{"compound": "AlN", "system": "W interstitial (W_i)", "method": "DD-RSH-CAM", "remark": "further charges may be stable", "ZPL for capture of a valence-band hole (initial charge state +1) [eV]": 3.59, "structural relaxation energy after a defect of charge +1 captures a hole [eV]": 0.65, "mean phonon energy of the q → q + 1 hole-capture transition with q = +1 [meV]": 89, "classical hole capture barrier (q = +1) [eV]": 3.32, "peak emission energy Eem for hole capture at charge +1 (if radiative) [eV]": 2.94, "emission FWHM at room temperature for hole capture in charge state +1 [eV]": 0.58}
{"compound": "orthorhombic Zr2WO12P2", "system": "Co substituting for Zr (Co_Zr)", "method": "r2SCAN with HSE06 band edges", "remark": "further charges may be stable", "ZPL for capture of a valence-band hole (initial charge state -2) [eV]": 3.35, "structural relaxation energy after a defect of charge -2 captures a hole [eV]": 0.82, "mean phonon energy of the q → q + 1 hole-capture transition with q = -2 [meV]": 99, "lower bound on the HR factor for hole capture at charge -2": 8.3, "classical hole capture barrier (q = -2) [eV]": 1.94, "peak emission energy Eem for hole capture at charge -2 (if radiative) [eV]": 2.53}
{"compound": "BaSb2B2O7", "space_group": "R32", "system": "K on Ba's site", "method": "r2SCAN with HSE06 band edges", "remark": "further charges may be stable", "zero-phonon line for electron capture in charge state 0 [eV]": 3.07, "E_rel (e⁻ capture at q = 0) [eV]": 1.16, "average phonon energy ⟨ħω⟩ for electron trapping at a defect of charge 0 [meV]": 86, "classical barrier for nonradiative electron capture in the 0 charge state [eV]": 0.78, "emission peak energy for radiative electron capture in charge state 0 [eV]": 1.91, "emission FWHM at room temperature for electron capture in charge state 0 [eV]": 0.77}
{"compound": "ordered CaHf0.5Zr0.5O3", "space_group": "P2_1/c, #14", "system": "N substituting for O (N_O), 4e Wyckoff site, (x, y, z) = (0.14, 0.2, 0.44)", "method": "r2SCAN with HSE06 band edges", "remark": "further charges may be stable", "zero-phonon line for electron capture in charge state 0 [eV]": 3.59, "E_rel (e⁻ capture at q = 0) [eV]": 1.25, "average phonon energy ⟨ħω⟩ for electron trapping at a defect of charge 0 [meV]": 54, "lower bound on the electron–phonon coupling strength (Huang–Rhys S) for electron capture at defect charge 0": 23.2, "emission peak energy for radiative electron capture in charge state 0 [eV]": 2.34}
{"compound": "MgAl2O4 spinel", "space_group": "Fd-3m", "system": "Pr on Mg's site", "method": "r2SCAN with HSE06 band edges", "remark": "further charges may be stable", "ZPL for capture of a valence-band hole (initial charge state 0) [eV]": 6.72, "structural relaxation energy after a defect of charge 0 captures a hole [eV]": 0.99, "mean phonon energy of the q → q + 1 hole-capture transition with q = 0 [meV]": 91, "lower bound on the HR factor for hole capture at charge 0": 10.9, "classical hole capture barrier (q = 0) [eV]": 8.30, "peak emission energy Eem for hole capture at charge 0 (if radiative) [eV]": 5.73}
{"compound": "ordered SiSe0.5S1.5", "space_group": "Cm, #8", "system": "P substituting for Si (P_Si)", "method": "r2SCAN+rVV10 with HSE06 band edges", "zero-phonon line for electron capture in charge state +1 [eV]": 1.77, "E_rel (e⁻ capture at q = +1) [eV]": 0.59, "average phonon energy ⟨ħω⟩ for electron trapping at a defect of charge +1 [meV]": 35, "lower bound on the electron–phonon coupling strength (Huang–Rhys S) for electron capture at defect charge +1": 16.7, "classical barrier for nonradiative electron capture in the +1 charge state [eV]": 0.60, "emission peak energy for radiative electron capture in charge state +1 [eV]": 1.18}
{"compound": "HgCd2S3", "space_group": "Cc", "system": "interstitial S", "method": "r2SCAN+rVV10 with HSE06 band edges", "zero-phonon line for electron capture in charge state +1 [eV]": 0.93, "E_rel (e⁻ capture at q = +1) [eV]": 0.49, "average phonon energy ⟨ħω⟩ for electron trapping at a defect of charge +1 [meV]": 30, "lower bound on the electron–phonon coupling strength (Huang–Rhys S) for electron capture at defect charge +1": 16.5, "classical barrier for nonradiative electron capture in the +1 charge state [eV]": 0.10, "emission peak energy for radiative electron capture in charge state +1 [eV]": 0.44}
{"compound": "Ag2Ga2TeS3", "space_group": "C2", "system": "Tm on Ag's site", "method": "r2SCAN with HSE06 band edges", "remark": "further charges may be stable", "ZPL for capture of a valence-band hole (initial charge state 0) [eV]": 1.24, "structural relaxation energy after a defect of charge 0 captures a hole [eV]": 0.59, "mean phonon energy of the q → q + 1 hole-capture transition with q = 0 [meV]": 21, "lower bound on the HR factor for hole capture at charge 0": 28.0, "classical hole capture barrier (q = 0) [eV]": 0.18, "peak emission energy Eem for hole capture at charge 0 (if radiative) [eV]": 0.65}
{"compound": "monoclinic Sr2SiO4", "system": "Li substituting for Sr (Li_Sr), 4e Wyckoff site, (x, y, z) = (0.31, 0.16, 0.08)", "method": "r2SCAN with HSE06 band edges", "remark": "further charges may be stable", "zero-phonon line for electron capture in charge state 0 [eV]": 4.87, "E_rel (e⁻ capture at q = 0) [eV]": 1.48, "average phonon energy ⟨ħω⟩ for electron trapping at a defect of charge 0 [meV]": 62, "lower bound on the electron–phonon coupling strength (Huang–Rhys S) for electron capture at defect charge 0": 24.0, "classical barrier for nonradiative electron capture in the 0 charge state [eV]": 1.95, "emission peak energy for radiative electron capture in charge state 0 [eV]": 3.40}
{"compound": "Nb2Mg3O8", "space_group": "Cmce, #64", "system": "Ti substituting for Nb (Ti_Nb)", "method": "r2SCAN with HSE06 band edges", "zero-phonon line for electron capture in charge state 0 [eV]": 4.35, "E_rel (e⁻ capture at q = 0) [eV]": 1.08, "average phonon energy ⟨ħω⟩ for electron trapping at a defect of charge 0 [meV]": 69, "lower bound on the electron–phonon coupling strength (Huang–Rhys S) for electron capture at defect charge 0": 15.6, "classical barrier for nonradiative electron capture in the 0 charge state [eV]": 2.48, "emission peak energy for radiative electron capture in charge state 0 [eV]": 3.27}
{"compound": "kesterite Ag2ZnSnTe4", "system": "Sm on Ag's site, site 2c at 0 0.5 0.25", "method": "r2SCAN+rVV10 with HSE06 band edges", "remark": "further charges may be stable", "zero-phonon line for electron capture in charge state +1 [eV]": 0.52, "E_rel (e⁻ capture at q = +1) [eV]": 0.40, "average phonon energy ⟨ħω⟩ for electron trapping at a defect of charge +1 [meV]": 8, "lower bound on the electron–phonon coupling strength (Huang–Rhys S) for electron capture at defect charge +1": 53.3, "classical barrier for nonradiative electron capture in the +1 charge state [eV]": 0.01}
{"compound": "Al2GeSe", "space_group": "I-42d, #122", "system": "N substituting for Ge (N_Ge)", "method": "r2SCAN with HSE06 band edges", "ZPL for capture of a valence-band hole (initial charge state -1) [eV]": 0.94, "structural relaxation energy after a defect of charge -1 captures a hole [eV]": 0.43, "mean phonon energy of the q → q + 1 hole-capture transition with q = -1 [meV]": 24, "classical hole capture barrier (q = -1) [eV]": 0.15, "peak emission energy Eem for hole capture at charge -1 (if radiative) [eV]": 0.51, "emission FWHM at room temperature for hole capture in charge state -1 [eV]": 0.36}
{"compound": "NbLi3O4", "space_group": "I-43m, #217", "system": "N substituting for O (N_O), 8c position, (x, y, z) = (0.11, 0.11, 0.11)", "method": "r2SCAN with HSE06 band edges", "remark": "further charges may be stable", "zero-phonon line for electron capture in charge state 0 [eV]": 3.49, "E_rel (e⁻ capture at q = 0) [eV]": 1.15, "average phonon energy ⟨ħω⟩ for electron trapping at a defect of charge 0 [meV]": 64, "lower bound on the electron–phonon coupling strength (Huang–Rhys S) for electron capture at defect charge 0": 17.9, "classical barrier for nonradiative electron capture in the 0 charge state [eV]": 1.19, "emission peak energy for radiative electron capture in charge state 0 [eV]": 2.34}
{"compound": "YScO2(O2)", "space_group": "Cm", "system": "O vacancy, site 2a at 0.33 0 0.1", "method": "r2SCAN with HSE06 band edges", "zero-phonon line for electron capture in charge state -1 [eV]": 2.89, "E_rel (e⁻ capture at q = -1) [eV]": 1.05, "emission peak energy for radiative electron capture in charge state -1 [eV]": 1.84, "emission FWHM at room temperature for electron capture in charge state -1 [eV]": 0.66}
{"compound": "V2BaTeO8", "space_group": "P2_1/c, #14", "system": "H interstitial (H_i)", "method": "r2SCAN with HSE06 band edges", "ZPL for capture of a valence-band hole (initial charge state 0) [eV]": 1.94, "structural relaxation energy after a defect of charge 0 captures a hole [eV]": 0.82, "mean phonon energy of the q → q + 1 hole-capture transition with q = 0 [meV]": 86, "peak emission energy Eem for hole capture at charge 0 (if radiative) [eV]": 1.12, "emission FWHM at room temperature for hole capture in charge state 0 [eV]": 0.65}
{"compound": "Sr2PO3N", "space_group": "Pnma, #62", "system": "Er substituting for Sr (Er_Sr), 4c position, (x, y, z) = (0.01, 0.25, 0.2)", "method": "r2SCAN with HSE06 band edges", "remark": "further charges may be stable", "ZPL for capture of a valence-band hole (initial charge state 0) [eV]": 4.41, "structural relaxation energy after a defect of charge 0 captures a hole [eV]": 1.17, "mean phonon energy of the q → q + 1 hole-capture transition with q = 0 [meV]": 55, "lower bound on the HR factor for hole capture at charge 0": 21.2, "classical hole capture barrier (q = 0) [eV]": 2.22, "peak emission energy Eem for hole capture at charge 0 (if radiative) [eV]": 3.23}